r²SCAN predicts that Ti₂Ir₃Zn₂ in #12 has a shear modulus of 69.7 GPa, a Young's modulus of 183 GPa, a Poisson ratio of 0.31, a density of 12.8 g/cm³, a hydrostatic bulk modulus of 146 GPa and a universal anisotropy index of 1.3.
r²SCAN predicts that scandium aluminate in #194 has a shear modulus of 112 GPa and a Young's modulus of 285 GPa. Measurements on ScAlO3 (perovskite, Pnma) find a shear modulus of 140 GPa (isotropic aggregate).